compound & space group & method & result \\
\hline
strontium calcium indium antimonide Sr$_{2}$Ca$_{2}$InSb & P2$_{1}$/m & r2SCAN+rVV10 & unit cell volume 417.8 Å³; number of atoms in the cell 12; volume per atom 34.82 Å³ \\
intermetallic Cu$_{5}$In & P-62m & GGA-PBEsol & unit cell volume 77.04 Å³; number of atoms in the cell 6 \\
MgLi$_{2}$SiS$_{4}$ & P1 & GGA-PBEsol & unit cell volume (Z = 2) 328.9 Å³ \\
intermetallic TaNbRu$_{4}$Pt$_{2}$ & I4/mmm & optPBE-vdW & unit cell volume (16 atoms) 242.7 Å³ \\
indium scandium aluminum oxide InSc$_{2}$AlO$_{6}$ & R3 & GGA-PBEsol & unit cell volume (hexagonal axes, 30 atoms) 334.3 Å³ \\
zirconium niobium aluminum carbide ZrNbAlC & P6$_{3}$mc & GGA-PBEsol & unit cell volume (Z = 2) 124.1 Å³ \\
In$_{8}$AlGaP$_{6}$Sb$_{4}$ & C2 & PET-MAD-S 1.6 (machine-learned potential) & unit cell volume 1120 Å³; number of atoms in the cell 40; volume per atom 28.00 Å³ \\
cubic KTaO$_{3}$ & - & GGA-PBEsol & unit cell volume 63.40 Å³; number of atoms in the cell 5; volume per atom 12.68 Å³ \\
titanium chromium nitride Ti$_{3}$Cr$_{2}$N$_{5}$ & C2/m & GGA-PBEsol & unit cell volume (20 atoms) 178.5 Å³ \\
titanium molybdenum tin telluride TiMo$_{2}$SnTe$_{8}$ & C2/m & SevenNet-0 (machine-learned potential) & unit cell volume 745.5 Å³; number of atoms in the cell 24; volume per atom 31.06 Å³ \\
SiSSe & P3m1 & LDA & unit cell volume 57.64 Å³; number of atoms in the cell 3; volume per atom 19.21 Å³ \\
YB2C4 & Ibam & GGA-PBEsol & unit cell volume (28 atoms) 304.1 Å³; volume per atom 10.86 Å³ \\
Zn$_{2}$PCl & P3m1 & LDA & unit cell volume 83.93 Å³; number of formula units Z 1; volume per atom 20.98 Å³ \\
yttrium nickel silicide Y$_{12}$Ni$_{5}$Si$_{2}$ & Imm2 & r²SCAN & unit cell volume (38 atoms) 915.8 Å³; volume per atom 24.10 Å³ \\
magnesium zinc telluride MgZn$_{2}$Te$_{3}$ & Cc & HSE06+D3 & unit cell volume (24 atoms) 695.8 Å³; volume per atom 28.99 Å³ \\
tantalum tungsten molybdenum sulfide TaW$_{2}$MoS$_{8}$ & Pmm2 & r2SCAN+D3(BJ) & unit cell volume (12 atoms) 219.0 Å³ \\